First-principles data

PBE gives orthorhombic CoPd5Bi2 (space group Pmma) (remark: another spin order may be lower) a total spin moment per formula unit of 1.9 μB. LDA predicts that SnVSeTe3 (space group P3m1) (remark: another spin order may be lower) has a total spin moment per formula unit of 0.85 μB. r2SCAN predicts that Ta2VW6As (space group P4/nmm) has a total spin moment per formula unit of 0.00 μB. r2SCAN gives monoclinic SrCaOBrCl (space group C2/m) a total spin moment per formula unit of 0.00 μB. r2SCAN predicts that CuBeInS3 (space group P21) has a total spin moment per formula unit of 0.00 μB. r2SCAN predicts that orthorhombic BaY2CuO5 (space group Pnma) has a total spin moment per formula unit of 0.00 μB. PBE+U gives EuAg2Te2 (space group Pnma) a total spin moment per formula unit of 0.00 μB. rMS-RPBEl predicts that rhombohedral MgLa2FeSe3S3 (space group R3) (remark: another spin order may be lower) has a total spin moment per formula unit of 1.74 μB. r2SCAN predicts that trigonal Nb2MoSe4Te2 (space group P3m1) (remark: another spin order may be lower) has a total spin moment per formula unit of 1.70 μB. PBEsol predicts that Fe5Co2Ni3 (space group P2/m) (remark: another spin order may be lower) has a total spin moment per formula unit of 17.42 μB. r2SCAN+rVV10 gives monoclinic Na2Tl2SiSe4 (space group P21) a total spin moment per formula unit of 0.00 μB. PBE predicts that Sc4MnSi3 (space group I4/mcm) (remark: another spin order may be lower) has a total spin moment per formula unit of 1.82 μB.